Calculated properties

Q: What does SevenNet-0 (machine-learned potential) give for trigonal Sr3Hf2SnO9 (space group P-3m1)?
A: The unit cell volume (15 atoms) is 211.5 Å³.

Task: estimate the r²SCAN result for orthorhombic Ra2BaI3F3 (space group Pmmn).
Answer: unit cell volume 553.0 Å³ and number of formula units Z 2

Q: What does LDA give for hexagonal Sc3AgAl3Ge2 (space group P-62m)?
A: The unit cell volume is 153.0 Å³, the number of formula units Z is 1 and the volume per atom is 17.00 Å³.

Task: estimate the r²SCAN result for ScHfVSiO8 (space group I-4m2).
Answer: unit cell volume 268.3 Å³, number of atoms in the cell 24 and volume per atom 11.18 Å³